Calculated properties

the RPA on the spins' coupling (on r²SCAN+U's orbitals) predicts that Li3CrO4 (P212121) (remark: too small to rank the orders) has a lead of parallel spins by the RPA of -2 meV per magnetic atom.